DD-RSH-CAM predicts that CsK2BiO4 (I-42m) (at 5 GPa) has a theoretical lowest direct bandgap of 5.574 eV.
mBJ predicts that tetragonal GeSi3 (I-42d, no. 122) has a theoretical lowest direct bandgap of 1.320 eV.